We ran DFT (r2SCAN) on Ga$_3$V$_4$Ta$_2$N$_3$ [C2/c, #15] and found that its ΔE$_{hull}$ is 52 meV per atom, its energy of cohesion is 5.61 eV per atom, its electronic density of states at the Fermi level N(E$_F$) is 0.43 per eV per atom, its bare electronic specific heat coefficient γ is 12.2 mJ/(mol K²), its mass density is 9.14 g/cc and its formation energy with SOC is -0.814 eV per atom.
We ran DFT (r2SCAN) on Zn$_4$AuSr$_5$ [P4/mmm, #123] and found that its ΔE$_{hull}$ is 51 meV per atom, its energy of cohesion is 2.11 eV per atom, its electronic density of states at the Fermi level N(E$_F$) is 0.68 per eV per atom, its bare electronic specific heat coefficient γ is 16.0 mJ/(mol K²), its mass density is 5.15 g/cc and its formation energy with SOC is -0.279 eV per atom.
We ran DFT (r2SCAN) on Pt$_5$Pd$_2$La$_2$Sb [P4/mbm, #127] and found that its ΔE$_{hull}$ is 64 meV per atom, its energy of cohesion is 5.56 eV per atom, its electronic density of states at the Fermi level N(E$_F$) is 0.27 per eV per atom, its bare electronic specific heat coefficient γ is 6.4 mJ/(mol K²), its mass density is 13.74 g/cc and its formation energy with SOC is -0.818 eV per atom.
We ran DFT (r2SCAN) on CoMgLaGe$_2$ [I$\bar{4}$m2, #119] and found that its ΔE$_{hull}$ is 91 meV per atom, its energy of cohesion is 4.13 eV per atom, its electronic density of states at the Fermi level N(E$_F$) is 0.36 per eV per atom, its bare electronic specific heat coefficient γ is 4.25 mJ/(mol K²) and its mass density is 6.16 g/cc.
When MnRh3In2 [P-3m1] is calculated with DFT (r2SCAN), the ΔE$_{hull}$ is 0.0 meV per atom, the energy of cohesion is 4.60 eV per atom, the electronic density of states at the Fermi level N(E$_F$) is 0.22 per eV per atom, the bare electronic specific heat coefficient γ is 3.06 mJ/(mol K²) and the mass density is 10.47 g/cc.
When SnScY [P4/nmm, #129] is calculated with DFT (r2SCAN), the ΔE$_{hull}$ is 12 meV per atom, the energy of cohesion is 4.55 eV per atom, the electronic density of states at the Fermi level N(E$_F$) is 0.66 per eV per atom, the bare electronic specific heat coefficient γ is 4.71 mJ/(mol K²), the mass density is 5.27 g/cc and the formation energy with SOC is -0.752 eV per atom.
When Pt$_6$NiV [P4/mmm, #123] is calculated with DFT (r2SCAN), the ΔE$_{hull}$ is 0.0 meV per atom, the energy of cohesion is 5.76 eV per atom, the electronic density of states at the Fermi level N(E$_F$) is 1.00 per eV per atom, the bare electronic specific heat coefficient γ is 18.80 mJ/(mol K²), the mass density is 18.32 g/cc and the formation energy with SOC is -0.319 eV per atom.
When Pt$_4$MoTi$_5$ [P4/mmm, #123] is calculated with DFT (r2SCAN), the ΔE$_{hull}$ is 97 meV per atom, the energy of cohesion is 5.96 eV per atom, the electronic density of states at the Fermi level N(E$_F$) is 0.99 per eV per atom, the bare electronic specific heat coefficient γ is 23.2 mJ/(mol K²), the mass density is 11.8 g/cc and the formation energy with SOC is -0.778 eV per atom.
We ran DFT (r2SCAN) on Zn$_2$NiSr$_2$As$_3$ [P6$_3$/mmc, #194] and found that its ΔE$_{hull}$ is 42 meV per atom, its energy of cohesion is 3.30 eV per atom, its electronic density of states at the Fermi level N(E$_F$) is 0.31 per eV per atom, its bare electronic specific heat coefficient γ is 5.92 mJ/(mol K²) and its mass density is 5.57 g/cc.
When ZnZr$_5$Sb$_2$ [I4/mcm, #140] is calculated with DFT (r2SCAN), the ΔE$_{hull}$ is 0.0 meV per atom, the energy of cohesion is 5.05 eV per atom, the electronic density of states at the Fermi level N(E$_F$) is 0.60 per eV per atom, the bare electronic specific heat coefficient γ is 11.36 mJ/(mol K²), the mass density is 7.43 g/cc and the formation energy with SOC is -0.673 eV per atom.
We ran DFT (r2SCAN) on ZnAu$_2$Pd$_2$ [C2/m, #12] and found that its ΔE$_{hull}$ is 61 meV per atom, its energy of cohesion is 3.57 eV per atom, its electronic density of states at the Fermi level N(E$_F$) is 0.30 per eV per atom, its bare electronic specific heat coefficient γ is 3.50 mJ/(mol K²), its mass density is 14.24 g/cc and its formation energy with SOC is -0.271 eV per atom.
We ran DFT (r2SCAN) on Ga$_3$Pd$_4$La$_2$Sb [P$\bar{4}$m2, #115] and found that its ΔE$_{hull}$ is 83 meV per atom, its energy of cohesion is 4.41 eV per atom, its electronic density of states at the Fermi level N(E$_F$) is 0.59 per eV per atom, its bare electronic specific heat coefficient γ is 13.9 mJ/(mol K²), its mass density is 8.40 g/cc and its formation energy with SOC is -0.877 eV per atom.
When Zn$_3$Rh$_3$Sb [R$\bar{3}$m, #166] is calculated with DFT (r2SCAN), the ΔE$_{hull}$ is 70 meV per atom, the energy of cohesion is 3.74 eV per atom, the electronic density of states at the Fermi level N(E$_F$) is 0.49 per eV per atom, the bare electronic specific heat coefficient γ is 8.05 mJ/(mol K²), the mass density is 9.46 g/cc and the formation energy with SOC is -0.410 eV per atom.
We ran DFT (r2SCAN) on ScAl [P4/mmm] and found that its ΔE$_{hull}$ is 6 meV per atom, its energy of cohesion is 4.28 eV per atom, its electronic density of states at the Fermi level N(E$_F$) is 0.53 per eV per atom, its bare electronic specific heat coefficient γ is 2.50 mJ/(mol K²) and its mass density is 3.09 g/cc.
When AuLa$_3$O [Pnma, #62] is calculated with r²SCAN+rVV10, the ΔE$_{hull}$ is 16 meV per atom, the energy of cohesion is 5.47 eV per atom, the electronic density of states at the Fermi level N(E$_F$) is 0.59 per eV per atom, the bare electronic specific heat coefficient γ is 6.95 mJ/(mol K²), the mass density is 8.33 g/cc and the formation energy with SOC is -1.619 eV per atom.
When plutonium diboride (PuB$_2$) [P6/mmm, #191] is calculated with DFT (r2SCAN), the ΔE$_{hull}$ is 26 meV per atom, the energy of cohesion is 5.69 eV per atom, the electronic density of states at the Fermi level N(E$_F$) is 0.76 per eV per atom, the bare electronic specific heat coefficient γ is 5.40 mJ/(mol K²), the mass density is 12.47 g/cc and the formation energy with SOC is -0.533 eV per atom. As measured, PuB2 (P6/mmm) has a density of 12.81 g/cm³ (hexagonal, theoretical density).
When Sc3CoRuGa4 [P-6] is calculated with DFT (r2SCAN), the ΔE$_{hull}$ is 27 meV per atom, the energy of cohesion is 4.45 eV per atom, the electronic density of states at the Fermi level N(E$_F$) is 0.48 per eV per atom, the bare electronic specific heat coefficient γ is 10.17 mJ/(mol K²) and the mass density is 6.47 g/cc.
When Ca2RhPt3As4 [P-4m2] is calculated with DFT (r2SCAN), the ΔE$_{hull}$ is 125 meV per atom, the energy of cohesion is 4.61 eV per atom, the electronic density of states at the Fermi level N(E$_F$) is 0.61 per eV per atom, the bare electronic specific heat coefficient γ is 14.5 mJ/(mol K²), the mass density is 9.37 g/cc and the formation energy with SOC is -0.781 eV per atom.
When NiPt3B [R-3m] is calculated with DFT (r2SCAN), the ΔE$_{hull}$ is 72 meV per atom, the energy of cohesion is 5.73 eV per atom, the electronic density of states at the Fermi level N(E$_F$) is 0.29 per eV per atom, the bare electronic specific heat coefficient γ is 3.45 mJ/(mol K²), the mass density is 15.88 g/cc and the formation energy with SOC is -0.128 eV per atom.
We ran DFT (r2SCAN) on Sn$_2$Al$_3$MnLa$_3$ [P$\bar{6}$2m, #189] and found that its ΔE$_{hull}$ is 61 meV per atom, its energy of cohesion is 4.19 eV per atom, its electronic density of states at the Fermi level N(E$_F$) is 0.46 per eV per atom, its bare electronic specific heat coefficient γ is 9.81 mJ/(mol K²), its mass density is 5.81 g/cc and its formation energy with SOC is -0.606 eV per atom.
When Zn$_2$AuHf [P4/mmm, #123] is calculated with DFT (r2SCAN), the ΔE$_{hull}$ is 109 meV per atom, the energy of cohesion is 3.44 eV per atom, the electronic density of states at the Fermi level N(E$_F$) is 0.59 per eV per atom, the bare electronic specific heat coefficient γ is 5.60 mJ/(mol K²), the mass density is 12.42 g/cc and the formation energy with SOC is -0.278 eV per atom.
When AgNiCa [Imma, #74] is calculated with DFT (r2SCAN), the ΔE$_{hull}$ is 103 meV per atom, the energy of cohesion is 3.31 eV per atom, the electronic density of states at the Fermi level N(E$_F$) is 0.43 per eV per atom, the bare electronic specific heat coefficient γ is 3.06 mJ/(mol K²) and the mass density is 6.25 g/cc.
When In$_5$MgSc$_2$ [Pbam, #55] is calculated with DFT (r2SCAN), the ΔE$_{hull}$ is 0.0 meV per atom, the energy of cohesion is 3.15 eV per atom, the electronic density of states at the Fermi level N(E$_F$) is 0.37 per eV per atom, the bare electronic specific heat coefficient γ is 6.96 mJ/(mol K²) and the mass density is 6.45 g/cc.
When Sc$_6$AsP$_2$Se$_3$ [C2/m, #12] is calculated with DFT (r2SCAN), the ΔE$_{hull}$ is 10 meV per atom, the energy of cohesion is 5.27 eV per atom, the electronic density of states at the Fermi level N(E$_F$) is 0.38 per eV per atom, the bare electronic specific heat coefficient γ is 10.9 mJ/(mol K²) and the mass density is 4.47 g/cc.